First-principles data

Calculations on Na2PaPuTe4 (space group P2/m) with r²SCAN+rVV10 yield a volume of 32.3 Å³ per atom. With DFT (r2SCAN), we obtain for ZrTiCo2Cu2In2 (space group P-4m2) (-0.8% biaxial strain in the (110) plane) a lowest optical phonon at the zone centre (negative if imaginary) of 61.99 cm⁻¹. Calculations on a silicon-on-copper antisite in La$_3$CuSiS$_7$ (space group P6$_3$, hexagonal) with r²SCAN with HSE06 band edges (remark: further charges may be stable) yield a zero phonon line (hole capture at charge +1) of 1.60 eV, a relaxation energy (hole capture at charge +1) of 0.41 eV, a mean phonon energy (hole capture at charge +1) of 37 meV, a lower bound on the Huang Rhys factor (hole capture at charge +1) of 11.2, a classical barrier to nonradiative capture (hole capture at charge +1) of 0.86 eV and an emission peak if radiative (hole capture at charge +1) of 1.19 eV. Calculations on MnPd6Pt (space group Fm-3m) with DFT (r2SCAN) yield an interband ε2 (3 eV) of 11 and an interband ε2 (5 eV) of 5.8. Calculations on LaPt$_2$Al$_2$ (space group P4/nmm, tetragonal) with DFT (LDA) (remark: doubtful: it includes the strain energy of another functional's geometry) yield a formation energy of -1.08 eV per atom. With r²SCAN+rVV10, we obtain for sodium fluoride (100) on sodium lutetium sulfide (0001) a work of separation of 0.412 J/m², a shortest distance across of 2.15 Å and an interface dipole of 0.839 eV. With DFT (r2SCAN), we obtain for Sr2LaPtO6 (space group Fm-3m) an absorption of a small sphere in water (400 to 700 nm) of 2.3 μm²/μm³ and an absorption of a small sphere in water (700 to 1350 nm) of 2.1 μm²/μm³. With DFT (r2SCAN), we obtain for Ba(BF4)3 (space group P63/m) a log moment slope with log volume of 0.05 and a hydrostatic bulk modulus of 6.5 GPa. With DFT (r2SCAN), we obtain for calcite-type AlBO3 (space group R-3c) a rms displacement at 298 K (Al, c) of 0.056 Å, a rms displacement at 298 K (Al, perpendicular to c) of 0.054 Å, a rms displacement at 298 K (B, c) of 0.066 Å, a rms displacement at 298 K (B, perpendicular to c) of 0.054 Å, a rms displacement at 298 K (O, c) of 0.066 Å and a rms displacement at 298 K (O, perpendicular to c) of 0.055 Å. Calculations on Ni8LaSrB2 (space group P6/mmm) with DFT (r2SCAN) yield a unscreened plasma energy of free electrons of 3.00 eV, a least unscreened plasma energy over polarisations of 2.08 eV, a lowest plasmon of 11.26 eV, a plasmonic quality −ε1/ε2 at 633 nm of 0.00, a sunlight absorbed by an opaque piece of 40 % and a daylight through a 10 nm film of 21 %. With mBEEF, we obtain for Cd$_3$Be$_2$Se$_5$ (space group Imm2, orthorhombic) (remark: doubtful: it includes the strain energy of another functional's geometry) a formation energy of -0.71 eV per atom. Calculations on C$_{30}$H$_{24}$Mo$_4$N$_6$Ni$_2$O$_{14}$ (space group P$\bar{1}$, triclinic) with r²SCAN+rVV10 yield a net magnetic moment of 0.03 μB per atom. Calculations on BaPd4Ge4 (space group I4/m) with DFT (r2SCAN) yield a quadrupole coupling size (Pd) of 65.8 MHz, a highest NQR line (Pd) of 19.2 MHz, a field gradient Vzz (Ge) of -9.88 ×10²¹ V/m², a field gradient's asymmetry (Ge) of 0.51, a quadrupole coupling size (Ge) of 46.8 MHz and a highest NQR line (Ge) of 7.64 MHz. With DFT (r2SCAN), we obtain for Dy2Fe2Si2C (space group C2/m) a highest phonon frequency of 850 cm-1, a mean phonon frequency of 270 cm-1, a Debye temperature of the mean phonon frequency of 518 K, a widest phonon gap of 340 cm-1, a zero point energy of 50.2 meV/atom and an isochoric specific heat at 298 K of 0.294 J/(g K). With hybrid DFT (HSE06), we obtain for InGaWO$_6$ (space group P$\bar{3}$1c, trigonal) an electronic permittivity of 4.58, a refractive index of 2.14, a birefringence of 0.168, a reflectance below the gap of 0.132 and an electronic polarisability of 13.3 Å³ per formula unit. With DFT (r2SCAN), we obtain for Y$_2$Zr$_3$Zn$_2$(01$\bar{1}$2) (space group R3m, rhombohedral) (top layer Y, then Y and Zr) a work function of 2.98 eV. Calculations on Cr$_3$SnS$_8$ (space group R$\bar{3}$m, rhombohedral) with DFT (r2SCAN) yield a plasma frequency of 1.83 eV, a rms Fermi velocity of 2.14 ×10⁵ m/s, a resistivity times mean free path of 35.6 ×10⁻¹⁶ Ω m², a lowest plasma frequency of 1.54 eV, a highest plasma frequency of 1.95 eV and a resistivity times mean free path along best axis of 31.8 ×10⁻¹⁶ Ω m². With DFT (r2SCAN), we obtain for MgAgAl$_3$ (space group P2$_1$/m, monoclinic) a unscreened plasma energy of free electrons of 5.88 eV, a least unscreened plasma energy over polarisations of 5.57 eV, a lowest plasmon of 13.43 eV, a plasmonic quality −ε1/ε2 at 633 nm of 0.80, a sunlight absorbed by an opaque piece of 22 % and a daylight through a 10 nm film of 12 %. Calculations on Na2Li2SrP2 (space group R-3m) with hybrid DFT (HSE06) yield a lowest optical phonon at the zone centre (negative if imaginary) of 104.5 cm⁻¹. With r²SCAN+U, we obtain for RbMnF$_4$ (space group P2$_1$/c, monoclinic) a rms displacement at 298 K (Rb, a) of 0.151 Å, a rms displacement at 298 K (Rb, b) of 0.136 Å, a rms displacement at 298 K (Rb, c) of 0.125 Å, a rms displacement at 298 K (Mn, a) of 0.096 Å, a rms displacement at 298 K (Mn, b) of 0.088 Å and a rms displacement at 298 K (Mn, c) of 0.085 Å. With r²SCAN+rVV10, we obtain for Pb$_4$HgCl$_8$ (space group C2/m, monoclinic) a nearest neighbours (Pb–Cl) of 2.81 Å and a nearest neighbours (Hg–Cl) of 3.26 Å. With r²SCAN+rVV10, we obtain for ruthenium aluminide (110)/1L zirconium nitride chloride a unrelaxed work of separation of 0.370 J/m², a spacing of 3.105 Å, a work function of the contact of 4.831 eV and a change of vacuum level on adding the sheet of -0.106 eV. With DFT (r2SCAN), we obtain for BaMg$_2$P$_2$ (space group P$\bar{3}$m1, trigonal) a density of 3.28 g/cm³, an energy above competing phases of -116 meV/atom and a cohesive energy of 3.58 eV/atom. With DFT (r2SCAN), we obtain for Fe$_2$PtAu (space group Pmmm, orthorhombic) a log moment slope with log volume of 0.32 and a hydrostatic bulk modulus of 177 GPa.